DFT results

Al3Ti4 (space group No. 191) by r2SCAN -> mean Bader basin volume (Ti) 14.2 Å³, mean Bader basin volume (Al) 18.7 Å³
Ir2NbW (space group No. 47) by r2SCAN -> mean Bader basin volume (Nb) 12.2 Å³, mean Bader basin volume (W) 13.6 Å³, mean Bader basin volume (Ir) 17.8 Å³
MgHfIrCu (space group F-43m) by r2SCAN -> mean Bader basin volume (Mg) 5.2 Å³, mean Bader basin volume (Hf) 13.4 Å³, mean Bader basin volume (Ir) 28.3 Å³, mean Bader basin volume (Cu) 17.0 Å³
AlS4Se4Ti4 (space group No. 216) by r2SCAN -> mean Bader basin volume (Al) 6.4 Å³, mean Bader basin volume (Ti) 9.7 Å³, mean Bader basin volume (Se) 30.5 Å³, mean Bader basin volume (S) 27.7 Å³
C17H18Br2N2O (space group C2/c) by r2SCAN+rVV10 -> mean Bader basin volume (C) 9.6 Å³, mean Bader basin volume (H) 6.3 Å³, mean Bader basin volume (O) 17.1 Å³, mean Bader basin volume (N) 11.2 Å³, mean Bader basin volume (Br) 34.1 Å³
AuBi2O6Pd (space group No. 14) by r2SCAN -> mean Bader basin volume (Bi) 18.9 Å³, mean Bader basin volume (Pd) 12.7 Å³, mean Bader basin volume (Au) 17.9 Å³, mean Bader basin volume (O) 12.5 Å³
NbRu2Sc (space group No. 123) by r2SCAN -> mean Bader basin volume (Sc) 9.9 Å³, mean Bader basin volume (Nb) 13.0 Å³, mean Bader basin volume (Ru) 20.6 Å³
LaNiO4 (space group No. 2) by r2SCAN+U -> mean Bader basin volume (La) 18.2 Å³, mean Bader basin volume (Ni) 9.5 Å³, mean Bader basin volume (O) 12.4 Å³
C34H18O20Sr5 (space group No. 2) by r2SCAN+rVV10 -> mean Bader basin volume (Sr) 16.8 Å³, mean Bader basin volume (H) 6.6 Å³, mean Bader basin volume (C) 9.1 Å³, mean Bader basin volume (O) 15.5 Å³
olivine-type AsFeLiO4 by r2SCAN+U -> mean Bader basin volume (Li) 3.2 Å³, mean Bader basin volume (Fe) 10.1 Å³, mean Bader basin volume (As) 7.6 Å³, mean Bader basin volume (O) 14.4 Å³
Mn3Fe3Ge2 (space group P-6m2) by r2SCAN -> mean Bader basin volume (Mn) 11.6 Å³, mean Bader basin volume (Fe) 12.1 Å³, mean Bader basin volume (Ge) 16.5 Å³
Mo4Zr (space group No. 87) by r2SCAN -> mean Bader basin volume (Zr) 13.7 Å³, mean Bader basin volume (Mo) 17.4 Å³
Y8RhCu2 (space group C2/m) by r2SCAN -> mean Bader basin volume (Y) 21.4 Å³, mean Bader basin volume (Rh) 43.1 Å³, mean Bader basin volume (Cu) 35.3 Å³
BeCo (space group No. 221) by r2SCAN -> mean Bader basin volume (Co) 15.2 Å³, mean Bader basin volume (Be) 1.9 Å³
Li3TeS3Br (space group R3m) by r2SCAN -> mean Bader basin volume (Li) 3.9 Å³, mean Bader basin volume (Te) 29.1 Å³, mean Bader basin volume (S) 36.8 Å³, mean Bader basin volume (Br) 39.5 Å³
C2Cs2HgO6 (space group No. 12) by r2SCAN -> mean Bader basin volume (Cs) 35.8 Å³, mean Bader basin volume (Hg) 22.6 Å³, mean Bader basin volume (C) 3.4 Å³, mean Bader basin volume (O) 16.3 Å³